Simulation summary

1. Co2FeO6Pa (space group R3, rhombohedral): r²SCAN+U calculated direct band gap 2.24 eV, calculated SOC-corrected band gap 2.10 eV
2. Al2C11O6Sc2Si11 (space group P3m1, trigonal): HSE06 calculated direct band gap 2.93 eV
3. C4H5ErN2O7S (space group P2_1/c, monoclinic): HSE06 (remark: 4f levels left out) calculated direct band gap 4.80 eV
4. CoLi2O2 (space group P4_2/nmc, tetragonal): r²SCAN+U calculated direct band gap 2.58 eV
5. IrP3O9 (space group Cc): HSE06 calculated direct band gap 4.30 eV, calculated SOC-corrected band gap 4.14 eV, calculated Eg^dir (with SOC) 4.14 eV
6. F6KRhZn (space group Imma, orthorhombic): HSE06 calculated direct band gap 3.69 eV, calculated SOC-corrected band gap 3.64 eV
7. Pb3Ge2O10 (space group C2/m): HSE06 calculated direct band gap 1.09 eV
8. Sb2Se2SrTe8 (space group C222_1, orthorhombic): HSEsol calculated direct band gap 1.01 eV, calculated SOC-corrected band gap 0.63 eV, crystal density 5.74 g/cc, decomposition energy ΔEd (compound minus competing phases) 142 meV/atom
9. F6HK (space group C2/m, monoclinic): HSE06 calculated direct band gap 4.92 eV, calculated SOC-corrected band gap 4.92 eV
10. BaTa4O11 (space group P6322): HSE06 calculated direct band gap 5.13 eV, calculated SOC-corrected band gap 4.79 eV, calculated Eg^dir (with SOC) 4.97 eV
11. K2S2O6 (potassium dithionate) (space group P321, trigonal): HSE06 calculated direct band gap 7.01 eV
12. Fr2P3 (space group Fmmm, orthorhombic): HSE06 calculated direct band gap 1.36 eV, calculated SOC-corrected band gap 1.37 eV, calculated Eg^dir (with SOC) 1.37 eV